C8H8Cu2N8 [P2_1/c, No. 14] | hybrid DFT (HSE06) | computed direct gap Eg^dir: 4.22 eV | computed energy gap including spin-orbit interaction: 4.07 eV
AlV3 [P4/mmm, No. 123] | hybrid DFT (HSE06) | computed band gap: 0.00 eV [lab value: AlV3 (phase not stated): band gap 0 eV (a metal, no gap)]